{"formula": "P4/mmm CoPt(001) on Pnnm RuAs2(101)", "xc": "r2SCAN+rVV10 with HSE06 band edges", "remark": "this method failed a lab check: a barrier's change between two metals on one substrate", "electron barrier [eV]": 0.386, "hole barrier [eV]": 0.612}
{"formula": "ML GeS/Ti(11-20)", "xc": "r2SCAN+rVV10 with HSE06 band edges", "remark": "the sheet didn't stay whole; this method failed a lab check: a barrier's change between two contacts, against spectra", "electron barrier [eV]": 1.554, "hole barrier [eV]": 0.846}
{"formula": "B(10-11) [R-3m] covered by CuTe(001) [Pmmn]", "xc": "r2SCAN+rVV10 with HSE06 band edges", "remark": "this method failed a lab check: a barrier's change between two metals on one substrate", "electron barrier [eV]": 1.73, "hole barrier [eV]": 0.32}
{"formula": "ML MoSi2N4/Cr(110)", "xc": "r2SCAN+rVV10 with HSE06 band edges", "remark": "this method failed a lab check: a barrier's change between two contacts, against spectra", "electron barrier [eV]": 0.013, "hole barrier [eV]": 2.364}
{"formula": "ThO2(111) [Fm-3m] covered by NbSi2(0001) [P6222]", "xc": "r2SCAN+rVV10 with HSE06 band edges", "remark": "this method failed a lab check: a barrier's change between two metals on one substrate", "electron barrier [eV]": 1.82, "hole barrier [eV]": 4.21}
{"formula": "amorphous Sc1O1.29N0.14 on InAlAs2", "xc": "r2SCAN with hybrid band edges", "remark": "a learned potential made the glass; this method failed its lab check", "electron barrier [eV]": 1.767, "hole barrier [eV]": 1.927}
{"formula": "InGaAs2(100) [P-4m2] [zincblende (110)] covered by Nb2Se3(10-1) [P21/m]", "xc": "r2SCAN+rVV10 with HSE06 band edges", "remark": "this method failed a lab check: a barrier's change between two metals on one substrate", "electron barrier [eV]": 0.31, "hole barrier [eV]": 0.25}
{"formula": "LaAlO3(110) [Pm-3m] covered by Fe3Si(110) [Fm-3m]", "xc": "r2SCAN+rVV10 with HSE06 band edges", "remark": "this method failed a lab check: a barrier's change between two metals on one substrate", "electron barrier [eV]": 0.883, "hole barrier [eV]": 3.99}
{"formula": "AlInN2(110) [Pmc21] [wurtzite (10-10)] covered by Hf2Si(101) [I4/mcm]", "xc": "r2SCAN+rVV10 with HSE06 band edges", "remark": "this method failed a lab check: a barrier's change between two metals on one substrate", "electron barrier [eV]": 0.01, "hole barrier [eV]": 2.50}
{"formula": "Nb3Pb on Ge(110)", "xc": "r2SCAN with HSE06 band edges", "remark": "this method failed its lab check", "electron barrier [eV]": 0.53, "hole barrier [eV]": 0.12}
{"formula": "interface between amorphous Pr0.7Al0.3O1.5 and 4H-SiC", "xc": "r2SCAN with hybrid band edges", "remark": "a learned potential made the glass; this method failed a lab check: barrier for electrons; 4f levels left out", "electron barrier [eV]": 0.339}
{"formula": "AgMg(110) on HfO2(111) (baddeleyite structure)", "xc": "r2SCAN+rVV10 with HSE06 band edges", "electron barrier [eV]": 1.29}
{"formula": "Cu(111) on SrF2(111) (fluorite structure)", "xc": "r2SCAN+rVV10 with HSE06 band edges", "electron barrier [eV]": 3.78}
{"formula": "interfacial boron impurity on silicon lattice sites, Er3Si5(11-21) on Si(001)", "case": "1.69×10¹⁴ per cm²", "xc": "HSE06 hybrid DFT", "remark": "another sort of site lies lower; a lone dopant may differ; an idealized interface; the same calculation in r2SCAN failed its lab check", "electron barrier [eV]": 0.75, "hole barrier [eV]": 0.40}
{"formula": "TiAl(101) on Al2O3(0001) (corundum structure)", "xc": "r2SCAN+rVV10 with HSE06 band edges", "electron barrier [eV]": 4.37}
{"formula": "ML WSSe (Se side down)/Mo(111)", "xc": "r2SCAN+rVV10 with HSE06 band edges", "remark": "this method failed a lab check: a barrier's change between two contacts, against spectra", "electron barrier [eV]": 0.725, "hole barrier [eV]": 1.20}
{"formula": "Pt2Si on In2AsP(110)", "xc": "r2SCAN with HSE06 band edges", "remark": "this method failed a lab check: a barrier's change between two contacts on one III–V crystal; this method failed a lab check: a barrier's change between two nitrides or other such compounds on Si or Ge", "electron barrier [eV]": -0.07, "hole barrier [eV]": 0.82}
{"formula": "Cmcm CaTi2O4(001) on R-3m CuInO2(01-12)", "xc": "r2SCAN+rVV10 with HSE06 band edges", "remark": "this method failed a lab check: a barrier's change between two metals on one substrate", "electron barrier [eV]": 0.23, "hole barrier [eV]": 1.46}
{"formula": "Ag3Sn on Ge(001)", "xc": "r2SCAN with HSE06 band edges", "remark": "this method failed its lab check", "electron barrier [eV]": 0.66, "hole barrier [eV]": -0.01}
{"formula": "KNO3(11-20) [R3m] covered by MoP(10-11) [P-6m2]", "xc": "r2SCAN+rVV10 with HSE06 band edges", "remark": "this method failed a lab check: a barrier's change between two metals on one substrate", "electron barrier [eV]": 0.63, "hole barrier [eV]": 4.42}
{"formula": "ZrMo2 on Ge(111)", "xc": "r2SCAN with HSE06 band edges", "remark": "this method failed its lab check", "electron barrier [eV]": 0.48, "hole barrier [eV]": 0.18}
{"formula": "CaI2(0001) [P-3m1] covered by Ga(100) [Cmce]", "xc": "r2SCAN+rVV10 with HSE06 band edges", "remark": "this method failed a lab check: a barrier's change between two metals on one substrate", "electron barrier [eV]": 1.81, "hole barrier [eV]": 2.47}
{"formula": "GdVO4(110) [I41/amd] covered by PrMg2(111) [Fd-3m]", "xc": "r2SCAN+rVV10 with HSE06 band edges", "remark": "this method failed a lab check: a barrier's change between two metals on one substrate; 4f levels left out", "electron barrier [eV]": 0.33, "hole barrier [eV]": 4.13}
{"formula": "RbBr(110) [Fm-3m] covered by CuAl(001) [C2/m]", "xc": "r2SCAN+rVV10 with HSE06 band edges", "remark": "this method failed a lab check: a barrier's change between two metals on one substrate", "electron barrier [eV]": 1.82, "hole barrier [eV]": 3.54}
{"formula": "AlTaO4(010) [Pbcn] covered by RuO2(100) [P42/mnm]", "xc": "r2SCAN+rVV10 with HSE06 band edges", "remark": "this method failed a lab check: a barrier's change between two metals on one substrate", "electron barrier [eV]": 3.06, "hole barrier [eV]": 1.93}
{"formula": "Fm-3m Au(100) on R-3m CuFeO2(01-12)", "xc": "r2SCAN+rVV10 with HSE06 band edges", "remark": "this method failed a lab check: a barrier's change between two metals on one substrate", "electron barrier [eV]": 0.779, "hole barrier [eV]": 0.936}
{"formula": "Pd3B on ZnO(10-10)", "xc": "r2SCAN with HSE06 band edges", "remark": "this method failed its lab check", "electron barrier [eV]": -0.01, "hole barrier [eV]": 2.51}
{"formula": "InVO4(001) [Cmcm] covered by ZrSi2(021) [Cmcm]", "xc": "r2SCAN+rVV10 with HSE06 band edges", "remark": "this method failed a lab check: a barrier's change between two metals on one substrate", "electron barrier [eV]": 0.89, "hole barrier [eV]": 3.76}
{"formula": "YGa2 on AlGaSb2(110)", "xc": "r2SCAN with HSE06 band edges", "remark": "this method failed its lab check", "electron barrier [eV]": 0.47, "hole barrier [eV]": 0.37}
{"formula": "HfB2 on AlN(10-10)", "xc": "r2SCAN with HSE06 band edges", "remark": "this method failed its lab check", "electron barrier [eV]": 2.66, "hole barrier [eV]": 2.95}
{"formula": "Yb on Ge(110)", "xc": "r2SCAN with HSE06 band edges", "electron barrier [eV]": 0.51, "hole barrier [eV]": 0.15}
{"formula": "Sb2S3(100) [Pnma] covered by Nb5Se4(100) [I4/m]", "xc": "r2SCAN+rVV10 with HSE06 band edges", "remark": "this method failed a lab check: a barrier's change between two metals on one substrate", "electron barrier [eV]": 0.60, "hole barrier [eV]": 1.18}